First-principles data

Crystal  Case  Method  Remark  Result
amorphous O60La20Al20  C-for-Al substitution, averaged over sites, EF = E_VBM, μC from graphite, μ_Al from fcc Al  r2SCAN  the same calculation in HSE06 failed its lab check; a learned potential made the glass  formation energy for q = +1 3.45 eV; formation energy for q = 0 7.15 eV; formation energy for q = -1 9.68 eV
amorphous O66.67Te33.33  N interstitial defect, site-averaged, electron reservoir at the VBM and atomic reservoir of N2 molecules  HSE06  this method failed its lab check; a learned potential made the glass  formation energy for q = +1 1.36 eV; formation energy for q = 0 3.16 eV; formation energy for q = -1 5.03 eV; formation energy for q = -2 7.72 eV; formation energy for q = -3 8.82 eV
rock-salt RbCl  pair of cation and anion vacancies (Schottky defect)  RPA+ on r2SCAN's orbitals  -  E_f (infinitely separated, fully charged defects) 2.37 eV
amorphous O60Y40  F-for-O substitution, mean across sites, Fermi energy at the valence band edge, with molecular F2 and molecular O2 as reference states  r2SCAN  the same calculation in HSE06 failed its lab check; a learned potential made the glass  formation energy for q = +1 -3.16 eV; formation energy for q = 0 0.61 eV; formation energy for q = -1 4.53 eV
amorphous O66.67Hf33.33  P-for-Hf substitution, average over sites, Fermi level at the valence band maximum, elemental references black phosphorus and hcp hafnium  r2SCAN  the same calculation in HSE06 failed its lab check; a learned potential made the glass  formation energy for q = +1 3.46 eV; formation energy for q = 0 7.16 eV; formation energy for q = -1 9.08 eV
amorphous O66.67Hf16.67Si16.67  Ga-for-Si substitution, averaged over sites, EF = E_VBM, μ_Ga from α-Ga, μ_Si from elemental Si  r2SCAN  the same calculation in HSE06 failed its lab check; a learned potential made the glass  formation energy for q = 0 5.20 eV; formation energy for q = -1 5.56 eV; formation energy for q = -2 10.09 eV; formation energy for q = -3 13.74 eV
rock-salt LiBr  pair of cation and anion vacancies (Schottky defect)  RPA+ on r2SCAN's orbitals  -  E_f (infinitely separated, fully charged defects) 1.32 eV
amorphous O60In40  Pt-for-In substitution, site-mean value, Fermi energy at the valence band edge, chemical potentials from face-centered cubic platinum and tetragonal indium  r2SCAN  the same calculation in HSE06 failed its lab check; a learned potential made the glass; only 2 of 6 sites gave a value  formation energy for q = -2 8.62 eV; formation energy for q = -3 10.81 eV